Simulation summary

PBEsol run on ScGa2Al3 (P4/mmm), wavelength: 633, thickness: 10 finished: CIE b* = -2, metric chroma (C*) = 2, flat-surface solar absorptance = 24 %, visible light transmission (VLT) at 10 nm film thickness = 10 %, width of the photon-energy range with indefinite permittivity = 0.00 eV, reflectivity difference ΔR between polarisations at λ = 633 nm = 3 points